DFT results

r2SCAN+rVV10 run on NaPb [R-3m, no. 166] finished: unit-cell volume (hexagonal axes, 12 atoms) = 331.3 Å³, volume per atom = 27.61 Å³
r2SCAN run on Li2PtC2 [P-3m1] finished: unit-cell volume = 66.51 Å³, number of atoms in the cell = 5, volume per atom = 13.30 Å³
r2SCAN+U+rVV10 run on Rb2PbMnI6 [R-3, no. 148] finished: unit-cell volume (hexagonal axes, 30 atoms) = 1260 Å³
MACE-MPA-0 (machine-learned potential) run on BaSr2CaMg4Co4Sn8 [I4/mmm, no. 139] finished: unit-cell volume = 992.6 Å³, number of formula units Z = 2
r2SCAN run on Mn2BC2 [I4/mmm] finished: unit-cell volume (Z = 2) = 131.2 Å³, volume per atom = 13.12 Å³
PBEsol run on ScTi2O4 [Cmmm, no. 65] finished: unit-cell volume (Z = 2) = 145.5 Å³
r2SCAN run on Mg2Pt3Sn2 [R3m, no. 160] finished: unit-cell volume (hexagonal axes, Z = 3) = 387.2 Å³
PET-OMat-S (machine-learned potential) run on elpasolite Rb2KGaF6 [Fm-3m, no. 225] finished: unit-cell volume (40 atoms) = 722.3 Å³
MACE-MPA-0 (machine-learned potential) run on Nb2Se5 [Pmm2, no. 25] finished: unit-cell volume (Z = 2) = 377.7 Å³
r2SCAN run on FeInSn [Fddd, no. 70] finished: unit-cell volume = 937.4 Å³, number of formula units Z = 16
r2SCAN run on RhPdBe2 [Cmcm, no. 63] finished: unit-cell volume = 345.3 Å³, number of formula units Z = 8
PET-OMat-S (machine-learned potential) run on MgScIrNi [F-43m, no. 216] finished: unit-cell volume (16 atoms) = 248.5 Å³, volume per atom = 15.53 Å³
HISS+SOC run on GaAlB2Sb4 [Cm, no. 8] finished: unit-cell volume = 362.8 Å³, number of formula units Z = 2
r2SCAN+U run on YTiO3 [Pca21] finished: unit-cell volume (Z = 8) = 505.2 Å³
PBEsol run on NaCd2GaSe3S [Cm, no. 8] finished: unit-cell volume (Z = 2) = 421.7 Å³, volume per atom = 26.36 Å³
rev-vdW-DF2 run on NbW3 [Immm, no. 71] finished: unit-cell volume = 130.5 Å³, number of formula units Z = 2, volume per atom = 16.31 Å³